First-principles data

| Crystal | Symmetry | Method | Remark | Result |
|---|---|---|---|---|
| monoclinic ordered MnS₀.₇₅Te₀.₂₅ | #8 | PBEsol | not the ground state | unit cell volume 366.8 Å³; number of atoms in the cell 16 |
| Zn2SSe | R3m | PBE | - | unit cell volume (hexagonal axes, 12 atoms) 262.3 Å³; volume per atom 21.86 Å³ |
| orthorhombic MgZr₂Ta | #65 | r2SCAN | - | unit cell volume 172.9 Å³; number of atoms in the cell 8 |
| monoclinic HfVSe₄ | #7 | PBEsol | - | unit cell volume 253.1 Å³; number of atoms in the cell 12 |
| orthorhombic Nb₂WCrN₄ | #42 | PBEsol | - | unit cell volume 316.9 Å³; number of formula units Z 4 |
| orthorhombic Cs₃Br₂Cl | #63 | mBEEF | - | unit cell volume 1155 Å³; number of atoms in the cell 24 |
| monoclinic Ti₆GaC₅Sb | #11 | r2SCAN | - | unit cell volume (26 atoms) 318.5 Å³ |
| monoclinic NaAgHg₂Cl₆ | #15 | r2SCAN+rVV10 | - | unit cell volume 1034 Å³; number of formula units Z 4 |
| orthorhombic YSbSe₃ | #62 | r2SCAN | - | unit cell volume (Z = 4) 535.6 Å³; volume per atom 26.78 Å³ |
| rhombohedral YOF | R-3m | r2SCAN+D3(BJ) | - | unit cell volume (hexagonal axes) 234.2 Å³; number of formula units Z 6 |
| D022 NbAl₃ | - | PBEsol | - | unit cell volume 125.3 Å³; number of formula units Z 2; volume per atom 15.66 Å³ |
| triclinic RbLuP₂S₆ | #2 | r2SCAN | - | unit cell volume 494.4 Å³; number of formula units Z 2 |
| tetragonal Zr₈Ni | #139 | PBEsol | - | unit cell volume (Z = 2) 369.8 Å³ |
| orthorhombic FeCuSb₂Te₂ | #26 | HSE06 | not the ground state | unit cell volume (12 atoms) 353.0 Å³; volume per atom 29.41 Å³ |
| monoclinic InGaBAlAs₄ | #6 | BLYP | - | unit cell volume 191.2 Å³; number of atoms in the cell 8; volume per atom 23.90 Å³ |
| monoclinic Ag₁₀P₂S₈ICl₃ | #8 | PET-MAD-S 1.6 (machine-learned potential) | - | unit cell volume 1061 Å³; number of formula units Z 2; volume per atom 22.11 Å³ |